DFT results

- LiAl7Si2N10 (#29): r²SCAN m_e* 0.50 m_e
- boron nitride (#216), biaxial ε_∥ = +2%, (110) plane: mBJ m_e* 0.40 m_e
- zinc silicon nitride (#156): PBEsol m_e* 0.23 m_e
- rubidium dichloroiodide (#166), same cell size and shape as CsICl2: TPSS m_e* 1.12 m_e
- cubic antiperovskite Ca3NSb, uniaxial [001] strain of +0.8%: TASK m_e* 0.26 m_e
- TlSbO3 (P-31c): r²SCAN m_e* 1.24 m_e
- silicon carbide (#156), P = 5 GPa: mBJ m_e* 0.39 m_e; vs expt.: SiC (alpha, wurtzite, P63mc) at ambient pressure: electron mass = 0.6 m_e (300 K)
- wurtzite copper(I) iodide (#186): GFN1-xTB (tight binding) m_e* 0.16 m_e; vs expt.: CuI (cubic (Td)): electron mass = 0.3 m_e (single crystal)
- HfNiSi (F-43m): PBE+SOC m_e* 0.64 m_e
- GaGeSe (#186): r2SCAN+rVV10 m_e* 0.11 m_e
- wurtzite magnesium selenide, biaxially strained by +2% in the (0001) plane, cell otherwise fixed: PBE m_e* 0.19 m_e
- InB3P4 (#121): SCAN m_e* 0.30 m_e